SCAN predicts that Li2AuGa in F-43m has a density of states within about 0.2 eV of the Fermi level of 0.279 states/eV per atom and a mean Fermi velocity of 10.99 10⁵ m/s.
PBE gives TaNbSe8 in P422 a lowest optical phonon at the zone centre (negative if imaginary) of 88.93 cm⁻¹.
PBEsol predicts that TaVC2 in R-3m (wavelength: 633, thickness: 10) has a yellowness b* of 4, a chroma C* of 4, a share of sunlight that a flat surface absorbs of 42 %, a transmittance of daylight through a film 10 nm thick of 28 %, a width of the hyperbolic range of photon energy of 0.00 eV and a contrast of the reflectance between polarisations at 633 nm of 2 points.
PBE predicts that Ba2PtPb in Cmcm has a net moment of 0.00 μB per atom.